Calculated properties

pyrochlore Ho<sub>2</sub>Pt<sub>2</sub>O<sub>7</sub>, element: Ho by r²SCAN, harmonic => root-mean-square displacement of Ho along one axis at 298 K by r2SCAN 0.064 Å